{"formula": "monoclinic FeNaIO6", "sg": "C2", "xc": "r²SCAN+U", "unit cell volume (18 atoms) [Å³]": 229.3}
{"formula": "RbMg2Mn2As3", "sg": "P4mm", "xc": "r2SCAN", "unit cell volume [Å³]": 196.2, "number of atoms in the cell": 8}
{"formula": "rhombohedral NbTaC2", "sg": "R-3m", "xc": "PBEsol", "volume of the unit cell (hexagonal axes) [Å³]": 131.9, "number of formula units Z": 3}
{"formula": "tetragonal ZnHf2", "sg": "I4/mmm", "xc": "r2SCAN", "cell volume (6 atoms) [Å³]": 117.1}
{"formula": "orthorhombic In3Sr", "sg": "Cmcm", "xc": "r2SCAN", "cell volume (Z = 4) [Å³]": 463.0}
{"formula": "Sr2GaGeP", "sg": "P21/m", "xc": "r²SCAN+rVV10", "unit cell volume (10 atoms) [Å³]": 280.6}
{"formula": "hexagonal AlNaPH", "sg": "P6_3mc", "xc": "r2SCAN", "volume of the conventional unit cell (8 atoms) [Å³]": 137.9}
{"formula": "orthorhombic Pt8MoCrV2", "sg": "Fmmm", "xc": "PBEsol", "remark": "not the ground state", "volume of the unit cell (Z = 4) [Å³]": 685.8}
{"formula": "orthorhombic ZrCs3As2", "sg": "Ibam", "xc": "r²SCAN+rVV10", "unit cell volume (24 atoms) [Å³]": 951.8}
{"formula": "monoclinic Be3HgI4Br4", "sg": "Cc", "xc": "r2SCAN", "unit cell volume (48 atoms) [Å³]": 3430}
{"formula": "B2 YIr", "sg": "Pm-3m", "xc": "r2SCAN", "unit cell volume (2 atoms) [Å³]": 39.90}
{"formula": "hexagonal PtBaSb", "sg": "P-6m2", "xc": "r2SCAN", "cell volume V (3 atoms) [Å³]": 89.50, "volume per atom [Å³]": 29.83}